First-principles data

NaCl-type SnTe; r²SCAN; unit-cell volume (Z = 4) 257.6 Å³; volume per atom 32.20 Å³
tetragonal LiFe3As2 in #99; r²SCAN; conventional cell volume (Z = 1) 82.26 Å³
monoclinic RhTaO4 in #13; r²SCAN; cell volume V (Z = 4) 269.3 Å³
Sr2CaMgCu4As4 in C2/m; PBEsol; unit cell volume 472.1 Å³; number of atoms in the cell 24